With r2SCAN+rVV10, we obtain for a film of orthorhombic LaScO<sub>3</sub> (111) on orthorhombic BaCu<sub>2</sub>S<sub>2</sub> (001) an interfacial work of separation of 1.36 J m-2, a shortest nearest-neighbour distance across the interface of 1.89 Å and an interfacial dipole energy of -1.93 eV.
Calculations on a film of cubic ZnTe (110) on cubic CuI (110) with r2SCAN+rVV10 yield an interfacial work of separation of 0.702 J m-2, a shortest nearest-neighbour distance across the interface of 2.51 Å and an interfacial dipole energy of 0.0123 eV.
Calculations on a film of fcc Cu (111) on hexagonal C (0001) with r2SCAN+rVV10 yield an interfacial work of separation of 0.480 J m-2, a shortest nearest-neighbour distance across the interface of 3.28 Å and a contact potential across the interface of 0.741 eV.
Calculations on a film of trirutile-type MgTa<sub>2</sub>O<sub>6</sub> (100) on cubic RuSi (100) with r2SCAN+rVV10 yield an interfacial work of separation of 1.15 J m-2, a shortest nearest-neighbour distance across the interface of 1.77 Å and an interfacial dipole energy of 0.75 eV.
Calculations on a film of CuAu-type NbIr (110) on cubic AlP (110) with r2SCAN+rVV10 (remark: this method failed a lab check: work of separation) yield an interfacial work of separation of 2.93 J m-2.
Calculations on a film of cubic perovskite RbCaF<sub>3</sub> (110) on tetragonal CuInS<sub>2</sub> (110) with r2SCAN+rVV10 yield an interfacial work of separation of 0.700 J m-2, a shortest nearest-neighbour distance across the interface of 2.15 Å and an interfacial dipole energy of -1.35 eV.
With r2SCAN+rVV10, we obtain for a film of B2 TmTl (110) on HfO<sub>2</sub> (011) (Pbca) (remark: this method failed a lab check: work of separation) an interfacial work of separation of 1.82 J m-2.
Calculations on a film of orthorhombic inverse perovskite Sr<sub>3</sub>SiO (100) on tetragonal AlGaAs<sub>2</sub> (100) [zincblende (110)] with r2SCAN+rVV10 yield an interfacial work of separation of 0.848 J m-2, a shortest nearest-neighbour distance across the interface of 2.51 Å and an interfacial dipole energy of -2.09 eV.
With r2SCAN+rVV10, we obtain for Fe (110) bonded to Mo-terminated Mo<sub>2</sub>B (001) an interfacial work of separation of 5.18 J m-2, an interfacial work of adhesion (bounded above by 2γ of the metal) of 5.18 J m-2, a θ<sub>c</sub> of 35 degrees and an interfacial distance of 2.17 Å.
Calculations on Cr(110) on LaAlO3(10−14) (rhombohedral perovskite structure) with r2SCAN+rVV10 (remark: this method failed a lab check: a work of adhesion's change between two substrates) yield an interfacial work of separation of 1.90 J m-2, an interfacial work of adhesion (bounded above by 2γ of the metal) of 1.90 J m-2 and a θ<sub>c</sub> of 113 degrees.
With r2SCAN+rVV10, we obtain for a film of body-centered cubic Nb (111) on triclinic In<sub>4</sub>Sn<sub>3</sub>O<sub>12</sub> (001) (remark: this method failed a lab check: work of separation) an interfacial work of separation of 3.83 J m-2.
With r2SCAN+rVV10, we obtain for a film of tetragonal SrO<sub>2</sub> (001) on trigonal CaMg<sub>2</sub>N<sub>2</sub> (10-11) an interfacial work of separation of 0.76 J m-2, a shortest nearest-neighbour distance across the interface of 2.11 Å and an interfacial dipole energy of -0.30 eV.
With r2SCAN+rVV10, we obtain for a film of D8m W<sub>5</sub>Si<sub>3</sub> (101) on face-centered cubic Rh (111) an interfacial work of separation of 5.27 J m-2, a shortest nearest-neighbour distance across the interface of 2.36 Å and a contact potential across the interface of -0.406 eV.
With r2SCAN+rVV10, we obtain for a film of cubic CaTe (100) on half-Heusler YNiSb (100) an interfacial work of separation of 1.57 J m-2, a shortest nearest-neighbour distance across the interface of 2.70 Å and an interfacial dipole energy of -0.642 eV.
Calculations on a film of tetragonal Cs<sub>2</sub>HgO<sub>2</sub> (001) on tetragonal RbAlF<sub>4</sub> (001) with r2SCAN+rVV10 yield an interfacial work of separation of 0.37 J m-2, a shortest nearest-neighbour distance across the interface of 2.56 Å and an interfacial dipole energy of 1.06 eV.
With r2SCAN+rVV10, we obtain for Fd-3m TiW(111) [bcc (111)] on I4/mmm NbPd3(101) an interfacial work of separation of 5.18 J m-2 and a shortest nearest-neighbour distance across the interface of 2.58 Å.
Calculations on a film of monoclinic InGa<sub>3</sub>N<sub>4</sub> (010) [wurtzite (11-20)] on cubic MgS (100) with r2SCAN+rVV10 yield an interfacial work of separation of 0.54 J m-2, a shortest nearest-neighbour distance across the interface of 2.24 Å and an interfacial dipole energy of 0.27 eV.
Calculations on a film of fcc Ni (110) on orthorhombic CaH<sub>2</sub> (001), lattice match 3 with r2SCAN+rVV10 (remark: this method failed a lab check: work of separation) yield an interfacial work of separation of 2.20 J m-2.
With r2SCAN+rVV10, we obtain for Pm-3m MgAg(110) on P42/n Zr3Si(110) an interfacial work of separation of 2.69 J m-2, a shortest nearest-neighbour distance across the interface of 2.85 Å and a contact potential across the interface of 0.40 eV.
Calculations on P63/mmc Ti2AlC(0001) on P63/mmc Ti2GaC(0001) with r2SCAN+rVV10 yield an interfacial work of separation of 4.97 J m-2, a shortest nearest-neighbour distance across the interface of 2.80 Å and a contact potential across the interface of 0.267 eV.
With r2SCAN+rVV10, we obtain for Fm-3m Na2Se(110) on F-43m ZnSe(110) an interfacial work of separation of 0.495 J m-2, a shortest nearest-neighbour distance across the interface of 2.43 Å and an interfacial dipole energy of -1.35 eV.
Calculations on a film of face-centered cubic Pt (100) on α-Th (100) with r2SCAN+rVV10 yield an interfacial work of separation of 5.25 J m-2, a shortest nearest-neighbour distance across the interface of 2.58 Å and a contact potential across the interface of 2.17 eV.
Calculations on a film of α-Al (111) on orthorhombic Ni<sub>2</sub>Si (100) with r2SCAN+rVV10 yield an interfacial work of separation of 3.56 J m-2, a shortest nearest-neighbour distance across the interface of 2.30 Å and a contact potential across the interface of -0.433 eV.
Calculations on Pm-3m VRh3(110) on P2/c InNbO4(110) with r2SCAN+rVV10 (remark: this method failed a lab check: work of separation) yield an interfacial work of separation of 2.53 J m-2.